Within SevenNet-l3i5 (machine-learned potential), Si substituting for Sb in palladium platinum antimonide (PdPtSb2) in No. 164 (site fraction 1/18) is found to have a substitution energy E_sub of -0.53 eV.